Simulation summary

compound  space group  functional  remark  result
Ba$_3$O$_2$Te  Immm  r2SCAN  -  net magnetic moment 0.00 μB/formula unit
RbFeU2S4  Cmcm  r2SCAN  -  net moment per formula unit 3.00 μB
Co$_2$PSi  P2$_1$/m  r2SCAN  -  net magnetic moment 0.00 μB/formula unit
Ir$_3$NiPt$_2$Cu$_3$ intermetallic  P31m  PBEsol  another spin order may be lower  total spin moment per formula unit 0.65 μB
Ti3NiAl2O  Fd-3m  r2SCAN  -  total magnetic moment per formula unit 0.00 μB
Sr$_2$CuUO$_6$ (strontium copper uranium oxide)  P4/mmm  r2SCAN+U  -  magnetic moment 0.00 μB/formula unit
K2CeSbSe4  P2/m  r2SCAN+rVV10  -  total magnetic moment per formula unit 0.00 μB
Rb$_2$NaNbO$_4$ (rubidium sodium niobium oxide)  Pmmn  HSE06  -  total magnetization per formula unit 0.00 μ_B